Compound & Symmetry & Theory & Result \\
\hline
BaSr2Pd2 & Cmc21 & r²SCAN+rVV10 & Ba 5p electron count per atom (filled states) 6.0; barium 5p band centre (filled states only, Fermi level at zero) -14.04 eV; Pd 4d electron count per atom (filled states) 9.7; palladium 4d band centre (filled states only, Fermi level at zero) -2.69 eV \\
La2Pd6GaB & Pmmn & r2SCAN meta-GGA & Ga 4s electron count per atom (filled states) 1.2; gallium 4s band centre (filled states only, Fermi level at zero) -7.02 eV; Ga 4p electron count per atom (filled states) 2.3; gallium 4p band centre (filled states only, Fermi level at zero) -2.65 eV; B 2p electron count per atom (filled states) 2.5; boron 2p band centre (filled states only, Fermi level at zero) -4.42 eV \\
Y6Si2BiTe3 & C2/m & r²SCAN+rVV10 & Y 4d electron count per atom (filled states) 2.0; yttrium 4d band centre (filled states only, Fermi level at zero) -2.83 eV; Si 3p electron count per atom (filled states) 3.3; silicon 3p band centre (filled states only, Fermi level at zero) -1.77 eV; Bi 6s electron count per atom (filled states) 1.6; bismuth 6s band centre (filled states only, Fermi level at zero) -11.24 eV \\
Nd3TaO7 & Cmcm & r2SCAN meta-GGA & Nd 5d electron count per atom (filled states) 1.2; Nd 5d-band center vs. VBM (occupied states) -2.33 eV; Ta 5d electron count per atom (filled states) 2.3; Ta 5d-band center vs. VBM (occupied states) -3.74 eV; O 2p electron count per atom (filled states) 4.9; O 2p-band center vs. VBM (occupied states) -1.92 eV \\
Ba3Ag2In3 & Cmcm & r2SCAN meta-GGA & Ba 5p electron count per atom (filled states) 6.0; barium 5p band centre (filled states only, Fermi level at zero) -14.00 eV; Ag 4d electron count per atom (filled states) 9.8; silver 4d band centre (filled states only, Fermi level at zero) -4.75 eV; In 5s electron count per atom (filled states) 1.6; indium 5s band centre (filled states only, Fermi level at zero) -5.21 eV \\
La2AuGa & P21/m & r2SCAN meta-GGA & La 5d electron count per atom (filled states) 2.0; lanthanum 5d band centre (filled states only, Fermi level at zero) -1.91 eV; La 4f electron count per atom (filled states) 0.1; lanthanum 4f band centre (filled states only, Fermi level at zero) -1.44 eV; Au 5d electron count per atom (filled states) 9.5; gold 5d band centre (filled states only, Fermi level at zero) -4.99 eV \\
Rh2InSn & P4/mmm & r2SCAN meta-GGA & Sn 5s electron count per atom (filled states) 1.2; tin 5s band centre (filled states only, Fermi level at zero) -8.78 eV; Sn 5p electron count per atom (filled states) 2.5; tin 5p band centre (filled states only, Fermi level at zero) -4.65 eV \\
NiSO4·H2O & C2/c & r²SCAN+U & Ni 3d electron count per atom (filled states) 8.2; Ni 3d-band center vs. VBM (occupied states) -2.40 eV; H 1s electron count per atom (filled states) 0.4; H 1s-band center vs. VBM (occupied states) -7.84 eV; S 3p electron count per atom (filled states) 1.2; S 3p-band center vs. VBM (occupied states) -6.47 eV \\
La2Au4GeSi3 & P-4m2 & r2SCAN meta-GGA & Ge 4s electron count per atom (filled states) 1.6; germanium 4s band centre (filled states only, Fermi level at zero) -8.68 eV; Ge 4p electron count per atom (filled states) 2.8; germanium 4p band centre (filled states only, Fermi level at zero) -3.84 eV; Si 3p electron count per atom (filled states) 3.0; silicon 3p band centre (filled states only, Fermi level at zero) -3.60 eV \\
Fe6IrGe & P4/mmm & r2SCAN meta-GGA & Ge 4p electron count per atom (filled states) 3.4; germanium 4p band centre (filled states only, Fermi level at zero) -4.61 eV \\
Rb3Cu3P2 & R-3m & r²SCAN+rVV10 & Rb 4p electron count per atom (filled states) 6.0; Rb 4p-band center vs. VBM (occupied states) -11.89 eV; Cu 3d electron count per atom (filled states) 9.8; Cu 3d-band center vs. VBM (occupied states) -2.01 eV; P 3p electron count per atom (filled states) 4.5; P 3p-band center vs. VBM (occupied states) -2.00 eV \\
KGdSiSe4 & P21 & r²SCAN+rVV10 & Se 4p electron count per atom (filled states) 4.7; Se 4p-band center vs. VBM (occupied states) -1.87 eV \\
Na2PuO4 & Pbam & r²SCAN+U & Pu 6d electron count per atom (filled states) 1.6; Pu 6d-band center vs. VBM (occupied states) -3.69 eV; Pu 5f electron count per atom (filled states) 4.7; Pu 5f-band center vs. VBM (occupied states) -1.99 eV; O 2p electron count per atom (filled states) 4.6; O 2p-band center vs. VBM (occupied states) -2.62 eV \\
Ca3RhBi2 & Pnma & r²SCAN+rVV10 & Rh 4d electron count per atom (filled states) 8.8; rhodium 4d band centre (filled states only, Fermi level at zero) -1.64 eV; Bi 6s electron count per atom (filled states) 1.8; bismuth 6s band centre (filled states only, Fermi level at zero) -10.66 eV; Bi 6p electron count per atom (filled states) 4.5; bismuth 6p band centre (filled states only, Fermi level at zero) -2.12 eV \\
Fe3PtSb8 & P2/m & r2SCAN meta-GGA & Fe 3d electron count per atom (filled states) 6.9; iron 3d band centre (filled states only, Fermi level at zero) -2.07 eV; Pt 5d electron count per atom (filled states) 9.0; platinum 5d band centre (filled states only, Fermi level at zero) -4.13 eV; Sb 5s electron count per atom (filled states) 1.7; antimony 5s band centre (filled states only, Fermi level at zero) -9.45 eV \\
RhZr3S6 & R-3 & r2SCAN meta-GGA & Rh 4d electron count per atom (filled states) 8.0; rhodium 4d band centre (filled states only, Fermi level at zero) -2.78 eV; Zr 4d electron count per atom (filled states) 2.8; S 3p electron count per atom (filled states) 4.5; sulfur 3p band centre (filled states only, Fermi level at zero) -4.16 eV \\
Zr4SnC2 & Cmcm & r2SCAN meta-GGA & Zr 4d electron count per atom (filled states) 2.9; zirconium 4d band centre (filled states only, Fermi level at zero) -2.33 eV; Sn 5s electron count per atom (filled states) 1.3; tin 5s band centre (filled states only, Fermi level at zero) -8.10 eV; Sn 5p electron count per atom (filled states) 3.0; tin 5p band centre (filled states only, Fermi level at zero) -2.74 eV \\
C12H11Br2CuN3 & P21 & r²SCAN+rVV10 & H 1s electron count per atom (filled states) 0.7; H 1s-band center vs. VBM (occupied states) -6.45 eV; Br 4p electron count per atom (filled states) 5.3; Br 4p-band center vs. VBM (occupied states) -2.39 eV \\
strontium sulfate & Pnma & r2SCAN meta-GGA & S 3p electron count per atom (filled states) 1.2; S 3p-band center vs. VBM (occupied states) -5.91 eV; O 2p electron count per atom (filled states) 4.9; O 2p-band center vs. VBM (occupied states) -2.62 eV \\
VOF3 & Pca21 & r²SCAN+rVV10 & V 3d electron count per atom (filled states) 2.8; V 3d-band center vs. VBM (occupied states) -2.87 eV; O 2p electron count per atom (filled states) 4.4; O 2p-band center vs. VBM (occupied states) -1.29 eV; F 2p electron count per atom (filled states) 5.4; F 2p-band center vs. VBM (occupied states) -2.32 eV \\
Sc3MgN & Pm-3m & r2SCAN meta-GGA & Sc 3d electron count per atom (filled states) 1.8; scandium 3d band centre (filled states only, Fermi level at zero) -1.34 eV; N 2p electron count per atom (filled states) 4.3; nitrogen 2p band centre (filled states only, Fermi level at zero) -4.01 eV \\
Hf2VPtN & P4/mmm & r2SCAN meta-GGA & Hf 5d electron count per atom (filled states) 2.8; hafnium 5d band centre (filled states only, Fermi level at zero) -3.01 eV; V 3d electron count per atom (filled states) 3.7; vanadium 3d band centre (filled states only, Fermi level at zero) -1.84 eV; Pt 5d electron count per atom (filled states) 8.8; platinum 5d band centre (filled states only, Fermi level at zero) -3.84 eV \\
YSc3S6 & P21/m & r2SCAN meta-GGA & Y 4d electron count per atom (filled states) 1.8; Sc 3d electron count per atom (filled states) 1.6; S 3p electron count per atom (filled states) 4.8; S 3p-band center vs. VBM (occupied states) -2.61 eV \\
NH4MnPO4·H2O & Pnma & r²SCAN+U+rVV10 & P 3p electron count per atom (filled states) 1.1; P 3p-band center vs. VBM (occupied states) -6.04 eV; O 2p electron count per atom (filled states) 5.1; O 2p-band center vs. VBM (occupied states) -4.18 eV \\